DFT results

formula  symmetry  theory  net moment [μB/atom]
Ba$_{2}$GaGeN  P2$_{1}$/m  r2SCAN  0.00
CaTa$_{2}$O$_{6}$  Pmc2$_{1}$  PBEsol  0.00